monoclinic Fe<sub>3</sub>O<sub>4</sub>F<sub>2</sub> [C2/m, monoclinic]; r2SCAN+U; Fe 3d orbital occupancy per atom: 5.6; occupied Fe 3d band centre relative to the VBM: -6.04 eV; O 2p orbital occupancy per atom: 5.1; occupied O 2p band centre relative to the VBM: -2.88 eV; F 2p orbital occupancy per atom: 5.7; occupied F 2p band centre relative to the VBM: -5.14 eV
tetragonal Hf<sub>2</sub>OsH<sub>2</sub> [I4/mmm, tetragonal]; r2SCAN; Hf 5d orbital occupancy per atom: 3.0; band center ε_5d − E<sub>F</sub> of occupied Hf states: -3.40 eV; Os 5d orbital occupancy per atom: 6.9; band center ε_5d − E<sub>F</sub> of occupied Os states: -3.00 eV; H 1s orbital occupancy per atom: 1.2; band center ε_1s − E<sub>F</sub> of occupied H states: -6.53 eV
Ta3CrAl2C [Fd-3m]; r2SCAN; Ta 5d orbital occupancy per atom: 3.9; band center ε_5d − E<sub>F</sub> of occupied Ta states: -2.73 eV; Cr 3d orbital occupancy per atom: 5.2; band center ε_3d − E<sub>F</sub> of occupied Cr states: -2.00 eV; Al 3p orbital occupancy per atom: 2.4; band center ε_3p − E<sub>F</sub> of occupied Al states: -3.27 eV
C17H12F12N12 [I-4]; r2SCAN+rVV10; F 2p orbital occupancy per atom: 5.2; occupied F 2p band centre relative to the VBM: -5.10 eV
tetragonal TiNb<sub>2</sub>Ga [P4/mmm, tetragonal]; r2SCAN; Ti 3d orbital occupancy per atom: 2.8; band center ε_3d − E<sub>F</sub> of occupied Ti states: -1.45 eV; Nb 4d orbital occupancy per atom: 4.3; band center ε_4d − E<sub>F</sub> of occupied Nb states: -1.90 eV; Ga 4s orbital occupancy per atom: 1.1; band center ε_4s − E<sub>F</sub> of occupied Ga states: -7.09 eV
Y6Co2Ga [Immm]; r2SCAN; Y 4d orbital occupancy per atom: 2.1; band center ε_4d − E<sub>F</sub> of occupied Y states: -1.51 eV; Co 3d orbital occupancy per atom: 7.9; band center ε_3d − E<sub>F</sub> of occupied Co states: -1.95 eV; Ga 4s orbital occupancy per atom: 1.2; band center ε_4s − E<sub>F</sub> of occupied Ga states: -6.17 eV
orthorhombic CuMg<sub>14</sub>NiO<sub>16</sub> [Pmmm, orthorhombic]; r2SCAN+U; Cu 3d orbital occupancy per atom: 9.2; occupied Cu 3d band centre relative to the VBM: -4.26 eV; Ni 3d orbital occupancy per atom: 8.2; occupied Ni 3d band centre relative to the VBM: -3.17 eV; O 2p orbital occupancy per atom: 5.5; occupied O 2p band centre relative to the VBM: -3.37 eV
monoclinic Cs<sub>2</sub>Tl<sub>3</sub>InI<sub>6</sub> [C2/m, monoclinic]; r2SCAN+rVV10; Cs 5p orbital occupancy per atom: 6.0; occupied Cs 5p band centre relative to the VBM: -7.93 eV; Tl 6s orbital occupancy per atom: 2.0; occupied Tl 6s band centre relative to the VBM: -4.24 eV; Tl 6p orbital occupancy per atom: 0.9; In 5s orbital occupancy per atom: 2.0
monoclinic In<sub>2</sub>CrF<sub>5</sub> [C2/m, monoclinic]; r2SCAN+U+rVV10; F 2p orbital occupancy per atom: 5.6; occupied F 2p band centre relative to the VBM: -5.36 eV
ZnMn2Se4 [Fd-3m]; r2SCAN; Zn 3d orbital occupancy per atom: 10; band center ε_3d − E<sub>F</sub> of occupied Zn states: -7.21 eV; Mn 3d orbital occupancy per atom: 5.3; band center ε_3d − E<sub>F</sub> of occupied Mn states: -3.52 eV; Se 4p orbital occupancy per atom: 4.9; band center ε_4p − E<sub>F</sub> of occupied Se states: -3.15 eV
monoclinic MgMnCl<sub>6</sub> [C2, monoclinic]; r2SCAN+U+rVV10; Mn 3d orbital occupancy per atom: 5.0; occupied Mn 3d band centre relative to the VBM: -3.88 eV; Cl 3p orbital occupancy per atom: 5.5; occupied Cl 3p band centre relative to the VBM: -1.74 eV
triclinic C<sub>26</sub>H<sub>31</sub>NO<sub>3</sub> [P1, triclinic]; r2SCAN+rVV10; N 2p orbital occupancy per atom: 3.4; occupied N 2p band centre relative to the VBM: -4.33 eV
rhombohedral Ag<sub>3</sub>Zn<sub>8</sub>Ga<sub>2</sub> [R-3m, rhombohedral]; r2SCAN; Ag 4d orbital occupancy per atom: 9.8; band center ε_4d − E<sub>F</sub> of occupied Ag states: -5.25 eV; Zn 3d orbital occupancy per atom: 10; band center ε_3d − E<sub>F</sub> of occupied Zn states: -8.02 eV; Ga 4s orbital occupancy per atom: 1.6; band center ε_4s − E<sub>F</sub> of occupied Ga states: -6.14 eV
orthorhombic Sc<sub>6</sub>NiRu<sub>2</sub> [Fmmm, orthorhombic]; r2SCAN; Sc 3d orbital occupancy per atom: 1.8; band center ε_3d − E<sub>F</sub> of occupied Sc states: -1.85 eV; Ni 3d orbital occupancy per atom: 8.8; band center ε_3d − E<sub>F</sub> of occupied Ni states: -2.56 eV; Ru 4d orbital occupancy per atom: 7.5; band center ε_4d − E<sub>F</sub> of occupied Ru states: -2.49 eV
Au5Zn6Ga [Cmmm]; r2SCAN; Ga 4p orbital occupancy per atom: 3.1; band center ε_4p − E<sub>F</sub> of occupied Ga states: -4.25 eV
rhombohedral BaSn<sub>4</sub>(PO<sub>4</sub>)<sub>6</sub> [R-3, rhombohedral]; r2SCAN; Ba 5p orbital occupancy per atom: 5.9; occupied Ba 5p band centre relative to the VBM: -9.94 eV; Sn 5s orbital occupancy per atom: 0.6; occupied Sn 5s band centre relative to the VBM: -8.12 eV; Sn 5p orbital occupancy per atom: 0.9; occupied Sn 5p band centre relative to the VBM: -5.53 eV